orthorhombic ordered Ge0.25Si0.75O2 (space group Fmm2); MACE-MPA-0 (machine-learned potential); volume of the conventional unit cell (48 atoms) 900.1 Å³
tetragonal KO2; DFT (r2SCAN); volume of the conventional unit cell 98.70 Å³; number of atoms in the cell 6
triclinic Cu2CdGeSe2Te2 (space group P1); DFT (PBEsol); volume of the conventional unit cell 202.0 Å³; number of formula units Z 1
NaCl-type AgCl; DFT (PBEsol); volume of the conventional unit cell 161.4 Å³; number of atoms in the cell 8; volume per atom 20.18 Å³